DFT results

Within DFT-PBEsol, monoclinic SnSi<sub>2</sub>O<sub>6</sub> (space group C2, #5) is found to have a unit cell volume (18 atoms) of 254.7 Å³.
Within DFT (LDA), MnFe2Si (space group Fm-3m) is found to have a cell volume V of 164.1 Å³, a number of atoms in the cell of 16 and a volume per atom of 10.26 Å³.
Within DFT-r2SCAN, tetragonal NiGaAl<sub>4</sub> (space group I4<sub>1</sub>/amd, #141) is found to have a volume of the unit cell (Z = 4) of 392.9 Å³.
Within vdW-DF-cx, tetragonal La<sub>3</sub>Si<sub>2</sub> (space group P4/mbm, #127) is found to have a cell volume V (Z = 2) of 269.5 Å³ and a volume per atom of 26.95 Å³.
CaPd4Zn8 (space group I4/mmm) was studied in DFT-r2SCAN, where its unit cell volume equals 410.8 Å³, its number of atoms in the cell equals 26 and its volume per atom equals 15.80 Å³.
Cu2ZnSiO4 (space group P-3m1) was studied in DFT-PBE, where its unit-cell volume (8 atoms) equals 89.04 Å³.
trigonal CsRbLiGaH<sub>6</sub> (space group P3m1, #156) was studied in DFT-r2SCAN, where its cell volume V equals 153.7 Å³ and its number of atoms in the cell equals 10.
tetragonal lead zirconate (space group P4mm, #99) was studied in DFT (LDA), where its unit cell volume (5 atoms) equals 70.43 Å³ and its volume per atom equals 14.09 Å³.